Calculated properties

intermetallic LaMgFeAl₂ (P4/mmm, tetragonal) | DFT (r2SCAN) | η of the EFG at Fe 0.00 | V_zz(Al) -4.51 ×10²¹ V/m² | η of the EFG at Al 0.39 | Al quadrupolar coupling magnitude 16.0 MHz | highest zero-field quadrupole resonance frequency of the Al nuclei 4.67 MHz
calcium iron chromium oxide Ca₄Fe₃CrO₁₀ (P2₁/c, monoclinic) | r²SCAN+U | net magnetic moment μ 0.00 μB per atom
potassium silver fluoride KAgF₅ (C2/m, monoclinic) | DFT (r2SCAN) | elastic stiffness C11 34.7 GPa | elastic stiffness C12 4.5 GPa | elastic stiffness C13 11.9 GPa | elastic stiffness C22 152 GPa | elastic stiffness C23 19.3 GPa | elastic stiffness C33 42.4 GPa
lead gallium tantalum oxide PbGaTaO₅ (C2/c, monoclinic) | DFT (r2SCAN) | hull distance 22 meV atom⁻¹ | atomisation energy per atom 5.84 eV/atom | crystal density 8.05 g cm⁻³ | formation energy with SOC -2.322 eV/atom